First-principles data

r2SCAN + spin-orbit coupling predicts that electron carriers in wurtzite CdO (P6_3mc) (remark: The undoped crystal's own electrons and holes change the coefficient by 10 μV/K or more up to 10¹⁸ per cm³ at 600 K and up to 10¹⁹ at 900 K, and the second set's often at heavier doping and lower temperature too. Those values hang on the gap, and on giving electrons and holes the same relaxation time. r2SCAN usually makes a gap too narrow. HSE06 gives these bands a gap of 1.10 eV) has a peak thermoelectric power factor per relaxation time at 300 K of 0.89 ×10¹⁰ W/(m K² s), a peak thermoelectric power factor per relaxation time at 600 K of 2.8 ×10¹⁰ W/(m K² s) and a peak thermoelectric power factor per relaxation time at 900 K of 5.8 ×10¹⁰ W/(m K² s). HSE06 + spin-orbit coupling gives holes in Cu2CdGeS4 (I-42m) a peak thermoelectric power factor per relaxation time at 300 K of 18 ×10¹⁰ W/(m K² s), a peak thermoelectric power factor per relaxation time at 600 K of 46 ×10¹⁰ W/(m K² s) and a peak thermoelectric power factor per relaxation time at 900 K of 78 ×10¹⁰ W/(m K² s). r2SCAN + spin-orbit coupling gives p-type conduction in glaserite-type K3O8ScV2 a peak thermoelectric power factor per relaxation time at 300 K of 26 ×10¹⁰ W/(m K² s), a peak thermoelectric power factor per relaxation time at 600 K of 34 ×10¹⁰ W/(m K² s) and a peak thermoelectric power factor per relaxation time at 900 K of 36 ×10¹⁰ W/(m K² s). HSE06 + spin-orbit coupling predicts that electron carriers in rhombohedral AsHgP (R3m) has a highest power factor normalised by the relaxation time at 300 K with a Seebeck coefficient of magnitude no less than 100 microvolts per K of 16 ×10¹⁰ W/(m K² s). HSE06 + spin-orbit coupling predicts that electron carriers in rhombohedral LaO2Rb (R-3m) has a peak thermoelectric power factor per relaxation time at 300 K of 11 ×10¹⁰ W/(m K² s), a peak thermoelectric power factor per relaxation time at 600 K of 32 ×10¹⁰ W/(m K² s) and a peak thermoelectric power factor per relaxation time at 900 K of 64 ×10¹⁰ W/(m K² s). r2SCAN + spin-orbit coupling gives p-type conduction in cubic Cs2F6RbY (Fm-3m) a peak thermoelectric power factor per relaxation time at 300 K of 28 ×10¹⁰ W/(m K² s), a peak thermoelectric power factor per relaxation time at 600 K of 28 ×10¹⁰ W/(m K² s) and a peak thermoelectric power factor per relaxation time at 900 K of 25 ×10¹⁰ W/(m K² s). HSE06 + spin-orbit coupling predicts that p-type conduction in orthorhombic BiMgSbSr2 (Cmc2_1) has a peak thermoelectric power factor per relaxation time at 300 K of 6.1 ×10¹⁰ W/(m K² s), a peak thermoelectric power factor per relaxation time at 600 K of 15 ×10¹⁰ W/(m K² s) and a peak thermoelectric power factor per relaxation time at 900 K of 22 ×10¹⁰ W/(m K² s). r2SCAN + spin-orbit coupling predicts that holes in alpha-NbO2 (I41/a) (remark: The undoped crystal's own electrons and holes change the coefficient by 10 μV/K or more up to 10¹⁹ per cm³ at 600 K and up to 10²⁰ at 900 K, and the second set's often at heavier doping and lower temperature too. Those values, of which some even have their sign reversed, hang on the gap, and on giving electrons and holes the same relaxation time. r2SCAN usually makes a gap too narrow. HSE06 gives these bands a gap of 1.49 eV; The holes are so heavy that they may hop rather than move in bands, which the calculation assumes) has a peak thermoelectric power factor per relaxation time at 300 K of 10 ×10¹⁰ W/(m K² s), a peak thermoelectric power factor per relaxation time at 600 K of 17 ×10¹⁰ W/(m K² s) and a peak thermoelectric power factor per relaxation time at 900 K of 19 ×10¹⁰ W/(m K² s). r2SCAN + spin-orbit coupling gives electron carriers in rhombohedral O3SrTi (R-3c) a peak thermoelectric power factor per relaxation time at 300 K of 27 ×10¹⁰ W/(m K² s), a peak thermoelectric power factor per relaxation time at 600 K of 70 ×10¹⁰ W/(m K² s) and a peak thermoelectric power factor per relaxation time at 900 K of 110 ×10¹⁰ W/(m K² s). r2SCAN + spin-orbit coupling predicts that electrons in KCuS (Pnma) has a highest power factor normalised by the relaxation time at 600 K with a Seebeck coefficient of magnitude no less than 100 microvolts per K of 14 ×10¹⁰ W/(m K² s). HSE06 + spin-orbit coupling gives electron carriers in tetragonal AsCuIn2Te2 (I-4m2) a peak thermoelectric power factor per relaxation time at 600 K of 7.0 ×10¹⁰ W/(m K² s) and a peak thermoelectric power factor per relaxation time at 900 K of 21 ×10¹⁰ W/(m K² s). HSE06 + spin-orbit coupling gives p-type conduction in cubic ordered Ga0.25Al0.75N (P-43m) a peak thermoelectric power factor per relaxation time at 300 K of 43 ×10¹⁰ W/(m K² s), a peak thermoelectric power factor per relaxation time at 600 K of 93 ×10¹⁰ W/(m K² s) and a peak thermoelectric power factor per relaxation time at 900 K of 130 ×10¹⁰ W/(m K² s). HSE06 + spin-orbit coupling predicts that electrons in ScPtBi (F-43m) has a highest power factor normalised by the relaxation time at 300 K with a Seebeck coefficient of magnitude no less than 100 microvolts per K of 1.9 ×10¹⁰ W/(m K² s) and a highest power factor normalised by the relaxation time at 600 K with a Seebeck coefficient of magnitude no less than 100 microvolts per K of 8.3 ×10¹⁰ W/(m K² s). r2SCAN + spin-orbit coupling gives p-type conduction in orthorhombic NSbSr4Te (Cmcm) (remark: The undoped crystal's own electrons and holes change the coefficient by 10 μV/K or more up to 10¹⁹ per cm³ at 900 K, and the second set's often at heavier doping and lower temperature too. Those values hang on the gap, and on giving electrons and holes the same relaxation time. r2SCAN usually makes a gap too narrow. HSE06 gives these bands a gap of 1.09 eV) a highest power factor normalised by the relaxation time at 300 K with a Seebeck coefficient of magnitude no less than 100 microvolts per K of 7.0 ×10¹⁰ W/(m K² s). r2SCAN + spin-orbit coupling predicts that electron carriers in rhombohedral HfO3Sn (R-3) has a peak thermoelectric power factor per relaxation time at 300 K of 25 ×10¹⁰ W/(m K² s), a peak thermoelectric power factor per relaxation time at 600 K of 43 ×10¹⁰ W/(m K² s) and a peak thermoelectric power factor per relaxation time at 900 K of 56 ×10¹⁰ W/(m K² s). r2SCAN + spin-orbit coupling predicts that electron carriers in rhombohedral AgLaO2 (R-3m) has a highest power factor normalised by the relaxation time at 300 K with a Seebeck coefficient of magnitude no less than 100 microvolts per K of 10 ×10¹⁰ W/(m K² s). HSE06 + spin-orbit coupling gives p-type conduction in trigonal GeInO3 (P-31m) a peak thermoelectric power factor per relaxation time at 300 K of 13 ×10¹⁰ W/(m K² s), a peak thermoelectric power factor per relaxation time at 600 K of 39 ×10¹⁰ W/(m K² s) and a peak thermoelectric power factor per relaxation time at 900 K of 60 ×10¹⁰ W/(m K² s). HSE06 + spin-orbit coupling gives electrons in ZnB4O7 (Cmcm) a highest power factor normalised by the relaxation time at 900 K with a Seebeck coefficient of magnitude no less than 100 microvolts per K of 17 ×10¹⁰ W/(m K² s). HSE06 + spin-orbit coupling gives electrons in YCuMgSe3 (P21/m) a highest power factor normalised by the relaxation time at 900 K with a Seebeck coefficient of magnitude no less than 100 microvolts per K of 16 ×10¹⁰ W/(m K² s). HSE06 + spin-orbit coupling gives p-type conduction in tetragonal Bi4Pd4Zr3 (I-42m) a peak thermoelectric power factor per relaxation time at 300 K of 13 ×10¹⁰ W/(m K² s), a peak thermoelectric power factor per relaxation time at 600 K of 33 ×10¹⁰ W/(m K² s) and a peak thermoelectric power factor per relaxation time at 900 K of 44 ×10¹⁰ W/(m K² s). HSE06 + spin-orbit coupling predicts that electrons in YAl7N8 (Cm) has a peak thermoelectric power factor per relaxation time at 300 K of 2.2 ×10¹⁰ W/(m K² s), a peak thermoelectric power factor per relaxation time at 600 K of 6.2 ×10¹⁰ W/(m K² s) and a peak thermoelectric power factor per relaxation time at 900 K of 11 ×10¹⁰ W/(m K² s). HSE06 + spin-orbit coupling gives holes in LaAl3(BO3)4 (R32) a peak thermoelectric power factor per relaxation time at 300 K of 4.6 ×10¹⁰ W/(m K² s), a peak thermoelectric power factor per relaxation time at 600 K of 7.5 ×10¹⁰ W/(m K² s) and a peak thermoelectric power factor per relaxation time at 900 K of 8.7 ×10¹⁰ W/(m K² s). HSE06 + spin-orbit coupling predicts that p-type conduction in monoclinic LuO8RbS2 (P2/c) (remark: The holes are so heavy that they may hop rather than move in bands, which the calculation assumes) has a peak thermoelectric power factor per relaxation time at 300 K of 6.2 ×10¹⁰ W/(m K² s) and a peak thermoelectric power factor per relaxation time at 900 K of 6.8 ×10¹⁰ W/(m K² s). r2SCAN + spin-orbit coupling gives electrons in NaCaIrH6 (F-43m) a peak thermoelectric power factor per relaxation time at 300 K of 9.1 ×10¹⁰ W/(m K² s), a peak thermoelectric power factor per relaxation time at 600 K of 25 ×10¹⁰ W/(m K² s) and a peak thermoelectric power factor per relaxation time at 900 K of 44 ×10¹⁰ W/(m K² s).